Calculated properties

r²SCAN gives Sr<sub>2</sub>SnSe<sub>3</sub>F<sub>2</sub> [Pnma, No. 62] an isochoric heat capacity (50 K) of 70.4 J/(mol K), an isochoric heat capacity (100 K) of 134.4 J/(mol K), an isochoric heat capacity (200 K) of 177.6 J/(mol K), an isochoric heat capacity (298 K) of 188.8 J/(mol K), an isochoric heat capacity (600 K) of 196.8 J/(mol K) and an isochoric heat capacity (1000 K) of 198.4 J/(mol K). r²SCAN gives Sr<sub>3</sub>Ni<sub>4</sub>Zn<sub>2</sub> [C2/m, No. 12] an energy above hull of 33 meV/atom, a cohesive energy of 3.11 eV/atom, a states at Fermi level of 0.51 per eV per atom, an unenhanced Sommerfeld coefficient of 10.80 mJ/(mol K²) and a density of 5.65 g/cm³. PBEsol+DMFT predicts that an ultrathin sheet of ordered NiSe<sub>0.5</sub>S<sub>1.5</sub> [P-3m1, No. 164] (2-layer) has an electronic heat capacity coefficient γ of 4.113 mJ/(mol K²). PBEsol+DMFT predicts that the (001) surface of trinickel phosphide (Ni3P) [Cmcm, No. 63] (6.6 Å thick layer) has an electronic heat capacity coefficient γ of 7.248 mJ/(mol K²). r2SCAN+rVV10 predicts that ordered BiSb<sub>0.5</sub>As<sub>0.5</sub> [R3m, No. 160] has an energy above hull of 59 meV/atom, a cohesive energy of 2.71 eV/atom, a states at Fermi level of 0.16 per eV per atom, an unenhanced Sommerfeld coefficient of 0.74 mJ/(mol K²), a density of 7.99 g/cm³ and a formation energy with spin-orbit coupling of 0.067 eV/atom. PBEsol+DMFT at 600 K with a fixed double counting gives Ti<sub>3</sub>Co<sub>3</sub>GaGe<sub>2</sub> [P-62m, No. 189] (double counting: fixed, bands: pbesol, kelvin: 600) a magnetic ions' share of the states at the poorer edge of the gap by DMFT, taken as 0 if there is no gap or a wide band sets it of 0.00 % and an electronic heat capacity coefficient by DMFT of 38.7 mJ/(mol K²). r²SCAN gives RbBi(SCN)<sub>4</sub> [P2<sub>1</sub>2<sub>1</sub>2, No. 18] an isochoric heat capacity (50 K) of 102 J/(mol K), an isochoric heat capacity (100 K) of 165 J/(mol K), an isochoric heat capacity (200 K) of 225 J/(mol K), an isochoric heat capacity (298 K) of 259 J/(mol K), an isochoric heat capacity (600 K) of 302 J/(mol K) and an isochoric heat capacity (1000 K) of 326 J/(mol K). r²SCAN predicts that Ce<sub>3</sub>Ag<sub>4</sub>Sn<sub>4</sub> [Immm, No. 71] has an energy above hull of 0.0 meV/atom, a cohesive energy of 3.89 eV/atom, a states at Fermi level of 0.31 per eV per atom, an unenhanced Sommerfeld coefficient of 8.0 mJ/(mol K²), a density of 8.07 g/cm³ and a formation energy with spin-orbit coupling of -0.569 eV/atom. r²SCAN predicts that Mn2Ga5 [P4/mbm] has an isochoric heat capacity (50 K) of 47.6 J/(mol K), an isochoric heat capacity (100 K) of 113.4 J/(mol K), an isochoric heat capacity (200 K) of 154.7 J/(mol K), an isochoric heat capacity (298 K) of 165.2 J/(mol K), an isochoric heat capacity (600 K) of 172.2 J/(mol K) and an isochoric heat capacity (1000 K) of 173.6 J/(mol K). r²SCAN gives La<sub>4</sub>Pd<sub>2</sub>Ag<sub>5</sub> [P2/m, No. 10] an energy above hull of 62 meV/atom, a cohesive energy of 3.91 eV/atom, a states at Fermi level of 0.67 per eV per atom, an unenhanced Sommerfeld coefficient of 17.4 mJ/(mol K²) and a density of 7.91 g/cm³. r²SCAN predicts that CoGa<sub>2</sub>Al [Cmcm, No. 63] has an energy above hull of 87 meV/atom, a cohesive energy of 3.68 eV/atom, a states at Fermi level of 0.26 per eV per atom, an unenhanced Sommerfeld coefficient of 2.48 mJ/(mol K²) and a density of 6.74 g/cm³. r2SCAN+rVV10 gives amorphous Zr72Si28 oxide (remark: a learned potential made the glass) a vibrational entropy at 300 K of 2.08 k_B per atom and a zero-point energy of 78.4 meV/atom. r2SCAN+rVV10 gives BaB<sub>2</sub>S<sub>4</sub> [R-3c, No. 167] a vibrational entropy (50 K) of 33.6 J/(mol K), a vibrational entropy (100 K) of 77.0 J/(mol K), a vibrational entropy (200 K) of 143.5 J/(mol K), a vibrational entropy (298 K) of 193.2 J/(mol K), a vibrational entropy (600 K) of 297.5 J/(mol K) and a vibrational entropy (1000 K) of 381.5 J/(mol K). r²SCAN gives BaLu<sub>2</sub>O<sub>4</sub> [Pnma, No. 62] a vibrational entropy (50 K) of 15.4 J/(mol K), a vibrational entropy (100 K) of 51.8 J/(mol K), a vibrational entropy (200 K) of 121.1 J/(mol K), a vibrational entropy (298 K) of 175.7 J/(mol K), a vibrational entropy (600 K) of 287.0 J/(mol K) and a vibrational entropy (1000 K) of 373.8 J/(mol K). r2SCAN+U predicts that mullite-type YMn2O5 has a volume at 300 K of 11.08 Å³/atom, a density at 300 K of 5.22 g/cm³, a static bulk modulus of 169 GPa, a bulk modulus at 0 K of 165 GPa, a bulk modulus at 300 K of 163 GPa and a heat capacity at constant pressure at 300 K of 148.8 J/(mol K). r²SCAN predicts that MnScInS<sub>4</sub> [Imma, No. 74] has an energy above hull of 27 meV/atom, a cohesive energy of 4.44 eV/atom, a states at Fermi level of 0.009 per eV per atom, an unenhanced Sommerfeld coefficient of 0.14 mJ/(mol K²) and a density of 3.73 g/cm³. first-order quasi-harmonic phonons in HSE06 (with r2SCAN's k-mesh correction) predicts that wurtzite-stannite Cu<sub>2</sub>MgSiSe<sub>4</sub> has a mean linear thermal expansion at 300 K by HSE06 of 10.5 10⁻⁶/K, a mean linear thermal expansion from 300 to 1000 K by HSE06 of 11.2 10⁻⁶/K, a mean Grüneisen parameter at 300 K by HSE06 of 1.09, a thermal pressure coefficient at 300 K by HSE06 of 1.86 MPa/K, a Reuss bulk modulus at 300 K by HSE06 of 57.3 GPa and a heat capacity at constant pressure at 300 K by HSE06 of 186.4 J/(mol K). r²SCAN gives Ba<sub>2</sub>AuAl<sub>4</sub>Ge<sub>3</sub> [P-4m2, No. 115] an energy above hull of 103 meV/atom, a cohesive energy of 3.80 eV/atom, a states at Fermi level of 0.25 per eV per atom, an unenhanced Sommerfeld coefficient of 5.9 mJ/(mol K²), a density of 5.80 g/cm³ and a formation energy with spin-orbit coupling of -0.455 eV/atom. PBEsol+DMFT gives TiNi<sub>2</sub>Ga [P4/mmm, No. 123] an electronic heat capacity coefficient γ of 9.720 mJ/(mol K²). r²SCAN predicts that Pd<sub>2</sub>PtTe<sub>2</sub> [Ibam, No. 72] has an energy above hull of 78 meV/atom, a cohesive energy of 3.97 eV/atom, a states at Fermi level of 0.66 per eV per atom, an unenhanced Sommerfeld coefficient of 7.75 mJ/(mol K²), a density of 10.97 g/cm³ and a formation energy with spin-orbit coupling of -0.266 eV/atom. r²SCAN gives Fe<sub>3</sub>ZnAl<sub>4</sub> [P4/mmm, No. 123] an energy above hull of 56 meV/atom, a cohesive energy of 3.89 eV/atom, a states at Fermi level of 0.45 per eV per atom, an unenhanced Sommerfeld coefficient of 8.40 mJ/(mol K²) and a density of 5.39 g/cm³. r²SCAN gives ordered ZnGa<sub>0.5</sub>Al<sub>0.5</sub> [C2/m, No. 12] an energy above hull of 67 meV/atom, a cohesive energy of 2.28 eV/atom, a states at Fermi level of 0.28 per eV per atom, an unenhanced Sommerfeld coefficient of 1.32 mJ/(mol K²) and a density of 6.10 g/cm³. PBEsol+DMFT gives Pd<sub>3</sub>In [Pm-3m, No. 221] an electronic heat capacity coefficient γ of 4.700 mJ/(mol K²). PBEsol predicts that TaPt [Pmma, No. 51] has a lowest optical phonon at the zone centre (negative if imaginary) of 68.17 cm⁻¹, a mean linear thermal expansion coefficient at 300 K of 7.388 10⁻⁶/K, a mean Grüneisen parameter at 300 K of 2.344, a heat capacity at constant pressure at 300 K of 50.00 J/(mol K) and an entropy at 298.15 K of 76.86 J/(mol K).